Computed values

Crystal; Symmetry; Theory; Remark; Result
Bi4Te3S3; R3m, #160; vdW-DF-cx; -; total magnetic moment per formula unit 0.00 μB
KBaTeBr; R3m; DFT-r2SCAN; -; net moment 0.00 μB/formula unit
NiPtBr6; R-3, #148; DFT-PBEsol; not the ground state; total spin moment 2.00 μB/formula unit
VAu2; Cmcm, #63; DFT (LDA); -; magnetic moment 0.00 μB/formula unit
TiIr; Cmmm, #65; DFT-r2SCAN; -; total spin moment 0.00 μB/formula unit
Mg3ZnTe4; P-43m, #215; DFT-r2SCAN; -; net moment per formula unit 0.00 μB
Ca2Fe4B4ON; Cmmm; DFT-HSE06; another spin order may be lower; net moment 8.72 μB/formula unit
Hf2ZrCrN2; Amm2; DFT (LDA); another spin order may be lower; total spin moment per formula unit 0.75 μB
TlZnCl3; P212121, #19; r2SCAN+rVV10; -; total magnetization per formula unit 0.00 μB
In2SnGeSe2; R3m, #160; r2SCAN+rVV10; -; total spin moment 0.00 μB per formula unit
Co4MnS8; F-43m; DFT-r2SCAN; -; magnetic moment per formula unit 3.00 μB
vanadium pentoxide; P4/nmm, #129; r2SCAN+rVV10; -; total magnetic moment 0.00 μB per formula unit